Simulation summary

## MgLa₂Ge₂ [P4/mbm]
DFT-PBEsol results
conventional cell volume: 251.9 Å³
number of formula units Z: 2

## GaScO₃ [R3̄]
DFT-PBEsol results
unit cell volume (hexagonal axes): 317.9 Å³
number of atoms in the cell: 30
volume per atom: 10.60 Å³

## T2-MgAl₂C₂
r²SCAN+rVV10 results
volume of the conventional unit cell: 56.75 Å³
number of atoms in the cell: 5
volume per atom: 11.35 Å³

## KCu₄(PO₄)₃ [P1̄]
r²SCAN+U results
cell volume V (40 atoms): 474.4 Å³
volume per atom: 11.86 Å³

## Pt2Se3 [R-3m]
rev-vdW-DF2 results
cell volume (hexagonal axes): 606.6 Å³
number of formula units Z: 6

## LaCrPoO6 [P-31c]
DFT-r2SCAN results
volume of the conventional unit cell (18 atoms): 253.6 Å³

## Lu₂TaNbO₈ [P2]
DFT-PBEsol results
unit cell volume: 140.2 Å³
number of atoms in the cell: 12

## TaZn₈ [I4/mmm]
DFT-r2SCAN results
volume of the unit cell: 259.4 Å³
number of formula units Z: 2
volume per atom: 14.41 Å³

## Li₃Cd [Fm3̄m]
SCAN results
cell volume V (Z = 4): 287.3 Å³

## BeGeSb₂ [I4̄2d]
DFT-r2SCAN results
unit cell volume (Z = 4): 405.9 Å³

## NbVCo [Amm2]
DFT-PBEsol results
cell volume V: 322.1 Å³
number of atoms in the cell: 24

## ScTiBe₁₀ [P6/mmm]
DFT-r2SCAN results
unit cell volume (12 atoms): 118.6 Å³

## chalcopyrite CdGeAs2 [I-42d]
HSE12 results
cell volume V: 399.6 Å³
number of formula units Z: 4

## BaPd₂Al [Pmmn]
SevenNet-l3i5 (machine-learned potential) results
volume of the unit cell (Z = 2): 196.4 Å³

## Cu₃PS₄ [I4̄2m]
DFT-r2SCAN results
unit cell volume: 274.6 Å³
number of formula units Z: 2

## SbAsSe₃ [Pnma]
HSE06+D3 results
conventional cell volume (20 atoms): 482.6 Å³

## geikielite (MgTiO₃) [R3̄]
revTPSS results
cell volume (hexagonal axes): 309.9 Å³
number of formula units Z: 6

## MoRh2 [Immm]
DFT-PBEsol results
volume of the unit cell (Z = 2): 84.16 Å³
volume per atom: 14.03 Å³

## Ba₂Si₂HF [Amm2]
DFT-r2SCAN results
unit cell volume: 287.4 Å³
number of formula units Z: 2

## YAlTa₂O₈ [P2]
DFT-PBEsol results
unit cell volume (12 atoms): 137.1 Å³

## CaRuC [P4/nmm]
DFT-HSE06 results
volume of the unit cell (Z = 2): 114.4 Å³

## Al₄N₃P [P3m1]
PET-MAD-S 1.6 (machine-learned potential) results
unit cell volume (Z = 1): 99.19 Å³

## Na₂W₄O₁₃ [I4/mmm]
r²SCAN+U results
cell volume V: 474.2 Å³
number of atoms in the cell: 38

## RbClF [I4/mmm]
mBEEF results
cell volume V (12 atoms): 308.0 Å³
volume per atom: 25.67 Å³